Task: estimate the PBEsol+U result for InMnGaF6 (P312, no. 149) (+3% biaxial strain in the (0001) plane).
Answer: calculated energy band gap 3.29 eV

Q: What does GW (G0W0 from r2SCAN) give for LiAuS (Cmcm, no. 63)?
A: The calculated energy band gap is 2.40 eV.

Task: estimate the r2SCAN meta-GGA result for α-KAlH4.
Answer: calculated energy band gap 5.55 eV

Q: What does HSE06 hybrid DFT give for SnPb2O4 (P1, no. 1) (+3% biaxial strain in the (001) plane)?
A: The calculated energy band gap is 2.69 eV.

Q: What does r2SCAN meta-GGA give for Y4GeCBi (Cmcm)?
A: The calculated energy band gap is 0.00 eV.

Task: estimate the r2SCAN meta-GGA result for Ta2MnFe3 (P6_3/mmc, no. 194).
Answer: calculated energy band gap 0.00 eV

Q: What does r2SCAN+U give for Na3Co3MnO8 (R-3m, no. 166)?
A: The calculated energy band gap is 2.50 eV.

Q: What does r2SCANh give for ZnAlSbS (R3m)?
A: The calculated energy band gap is 0.71 eV.

Task: estimate the GW (G0W0 from r2SCAN) result for TaNbV2O10 (Amm2).
Answer: calculated energy band gap 3.04 eV

Q: What does HSEsol give for CaV2O6 (C2/m, no. 12)?
A: The calculated energy band gap is 4.66 eV.

Q: What does GGA-PBEsol give for YLuO3 (Pnma, no. 62)?
A: The calculated energy band gap is 4.22 eV.

Task: estimate the HSE06+D3 result for SnSiO3 (R-3, no. 148).
Answer: calculated energy band gap 2.01 eV

Q: What does HSE06 hybrid DFT give for AlBiO3 (C2/m, no. 12) (+2% biaxial strain in the (001) plane)?
A: The calculated energy band gap is 3.58 eV.

Q: What does HISS give for CdAl4P4Te (R3m, no. 160)?
A: The calculated energy band gap is 1.06 eV.

Task: estimate the r2SCAN meta-GGA result for the Sr2Cu (010) surface (C2/m, no. 12) (6.4 Å film).
Answer: calculated energy band gap 0.00 eV

Task: estimate the r2SCAN+U result for Fe2OF3 (C2, no. 5).
Answer: calculated energy band gap 0.71 eV